First-principles data

HSE06 run on Na3Cu3As2S6 [I-43m] finished: unit cell volume = 1613 Å³, number of atoms in the cell = 56
EAM (force field) run on Cu3Ag [P-6m2, No. 187] finished: volume of the conventional unit cell (4 atoms) = 54.30 Å³